KCuAgBiCl6 (R3) by TM (remark: doubtful: it relaxed to a cell whose proportions differ from the given one's by over 8%) -> unit cell volume (hexagonal axes) 805.6 Å³, number of atoms in the cell 30, volume per atom 26.85 Å³
AcScO3 (Imma) by r2SCAN meta-GGA -> unit cell volume (20 atoms) 277.4 Å³
Ti<sub>3</sub>Nb<sub>2</sub>Mn<sub>6</sub>Sn intermetallic (P-3m1) by r2SCAN meta-GGA -> unit cell volume (Z = 1) 187.2 Å³, volume per atom 15.60 Å³
Co<sub>6</sub>ZnGeC<sub>2</sub> (P4/mmm) by PET-OMAD-S (machine-learned potential) -> unit cell volume 100.0 Å³, number of formula units Z 1